Simulation summary

Q: What does r2SCAN meta-GGA give for Ti4ZnC2Bi (P-6m2)?
A: The L* (CIELAB colour) is 76, the a* is 2, the CIELAB b* (+ yellow, − blue) is 6 and the C*$_{ab}$ is 7.

Task: estimate the r2SCAN meta-GGA result for Li$_{3}$Pt$_{2}$In$_{3}$ (#160).
Answer: L* (CIELAB colour) 82, a* 11, CIELAB b* (+ yellow, − blue) 28 and C*$_{ab}$ 30

Q: What does r2SCAN meta-GGA give for Pd$_{2}$Te (#62)?
A: The L* (CIELAB colour) is 75, the CIELAB b* (+ yellow, − blue) is 5 and the C*$_{ab}$ is 5.

Task: estimate the r2SCAN meta-GGA result for HfNiRuGa (#216).
Answer: L* (CIELAB colour) 73, a* 1, CIELAB b* (+ yellow, − blue) -3 and C*$_{ab}$ 3

Task: estimate the r2SCAN meta-GGA result for Ni2InGe (P21/m).
Answer: L* (CIELAB colour) 78, a* 4, CIELAB b* (+ yellow, − blue) 2 and C*$_{ab}$ 5

Task: estimate the r2SCAN meta-GGA result for HfZrCu$_{2}$Ga$_{2}$ (#187).
Answer: L* (CIELAB colour) 75, a* 2, CIELAB b* (+ yellow, − blue) 5 and C*$_{ab}$ 6

Q: What does r2SCAN meta-GGA give for La$_{3}$Al$_{2}$Ge$_{4}$ (#12)?
A: The L* (CIELAB colour) is 77, the a* is 2, the CIELAB b* (+ yellow, − blue) is 2 and the C*$_{ab}$ is 3.

Q: What does r2SCAN meta-GGA give for Sr$_{2}$PdPt$_{4}$Sb$_{3}$ (#115)?
A: The L* (CIELAB colour) is 75, the a* is 2, the CIELAB b* (+ yellow, − blue) is 1 and the C*$_{ab}$ is 2.

Q: What does r2SCAN meta-GGA give for CaRh$_{2}$Bi$_{2}$ (#11)?
A: The L* (CIELAB colour) is 76, the a* is 2, the CIELAB b* (+ yellow, − blue) is 13 and the C*$_{ab}$ is 13.

Task: estimate the r2SCAN meta-GGA result for Sr$_{2}$Pt$_{3}$AuSn$_{4}$ (#115).
Answer: L* (CIELAB colour) 84, a* -3, CIELAB b* (+ yellow, − blue) 10 and C*$_{ab}$ 10

Q: What does r2SCAN meta-GGA give for YAu$_{4}$In$_{3}$ (#166)?
A: The L* (CIELAB colour) is 85, the a* is 1, the CIELAB b* (+ yellow, − blue) is -1 and the C*$_{ab}$ is 1.

Task: estimate the r2SCAN meta-GGA result for ScPtP (#62).
Answer: L* (CIELAB colour) 76, a* -1, CIELAB b* (+ yellow, − blue) 1 and C*$_{ab}$ 2

Task: estimate the r2SCAN meta-GGA result for ZrPdGa$_{2}$ (#62).
Answer: L* (CIELAB colour) 80, a* 0.00, CIELAB b* (+ yellow, − blue) 4 and C*$_{ab}$ 4

Q: What does r2SCAN meta-GGA give for Ni$_{5}$Ir$_{4}$Si$_{4}$ (#87)?
A: The L* (CIELAB colour) is 79, the a* is 2, the CIELAB b* (+ yellow, − blue) is 4 and the C*$_{ab}$ is 4.

Q: What does r2SCAN meta-GGA give for La2Ag2Zn3 (C2/m)?
A: The L* (CIELAB colour) is 82, the a* is 1, the CIELAB b* (+ yellow, − blue) is 2 and the C*$_{ab}$ is 2.

Task: estimate the r2SCAN meta-GGA result for Ti$_{4}$In$_{2}$BN (#164).
Answer: L* (CIELAB colour) 77, a* 0.00, CIELAB b* (+ yellow, − blue) 2 and C*$_{ab}$ 2